At the r²SCAN level, LaPd9Sn2 (P4/mmm) shows a L* value of 82, a redness (a*) of -2, a CIELAB b* of 4 and a chroma in the CIE L*a*b* colour space of 5.
According to r²SCAN, CaLa2Cu9 (R-3m) has a L* value of 84, a redness (a*) of 1, a CIELAB b* of 5 and a chroma in the CIE L*a*b* colour space of 6.
At the r²SCAN level, BaSrPd4In2 (P-6m2) shows a L* value of 76, a redness (a*) of 0.00, a CIELAB b* of 9 and a chroma in the CIE L*a*b* colour space of 9.
According to r²SCAN, Ca2NiAg (Amm2) has a L* value of 81, a redness (a*) of 1, a CIELAB b* of 0.00 and a chroma in the CIE L*a*b* colour space of 1.
According to r²SCAN, BaCo2Ga3Al6 (P6/mmm) has a L* value of 79, a redness (a*) of 3, a CIELAB b* of 1 and a chroma in the CIE L*a*b* colour space of 3.
According to r²SCAN, Y3Zn4Ga4 (Immm) has a L* value of 79, a redness (a*) of 1, a CIELAB b* of -3 and a chroma in the CIE L*a*b* colour space of 3.
At the r²SCAN level, Sr3Co4Sn4 (I-43m) shows a L* value of 75, a redness (a*) of 2, a CIELAB b* of 2 and a chroma in the CIE L*a*b* colour space of 3.
According to r²SCAN, La6Pt13In4 (Im-3m) has a L* value of 75, a redness (a*) of 4, a CIELAB b* of 2 and a chroma in the CIE L*a*b* colour space of 4.